First-principles data

We ran HSE06+SOC on the InAs₀.₅P₀.₃₁₂₅Sb₀.₁₈₇₅/In₀.₁₈₇₅Ga₀.₈₁₂₅P₀.₂₅Sb₀.₇₅ interface on InAs(001) and found that its VBO (first layer − the second layer) is -0.370 eV and its computed Eg(first layer) is 0.352 eV. When Ge/Zn0.0625Mg0.9375S0.8125Se0.1875 on GaAs(110) is calculated with HSE06+SOC, the VBO (first layer − the second layer) is 2.926 eV, the computed Eg(first layer) is 0.711 eV and the computed Eg(second layer) is 4.054 eV. We ran HSE06+SOC on the AlAs/InₓAl₁₋ₓP (x = 0.4375) interface on GaAs(110) and found that its VBO (first layer − the second layer) is 0.265 eV, its computed Eg(first layer) is 1.969 eV and its computed Eg(second layer) is 2.196 eV. When the Al₀.₅₆₂₅Ga₀.₄₃₇₅P₀.₆₈₇₅Sb₀.₃₁₂₅/ZnS₀.₂₅Se₀.₆₂₅Te₀.₁₂₅ interface on Ge(110) is calculated with HSE06+SOC, the VBO (first layer − the second layer) is 0.838 eV, the computed Eg(first layer) is 1.484 eV and the computed Eg(second layer) is 2.150 eV. We ran HSE06+SOC on the Ge/Zn₀.₆₂₅Mg₀.₃₇₅S₀.₂₅Se₀.₇₅ interface on Ge(110) and found that its VBO (first layer − the second layer) is 2.027 eV, its computed Eg(first layer) is 0.716 eV and its computed Eg(second layer) is 2.851 eV. When the In₀.₁₂₅Ga₀.₈₇₅As₀.₈₇₅Sb₀.₁₂₅/GaAs interface on GaAs(001) is calculated with HSE06+SOC, the VBO (first layer − the second layer) is 0.261 eV, the computed Eg(first layer) is 0.877 eV and the computed Eg(second layer) is 1.304 eV.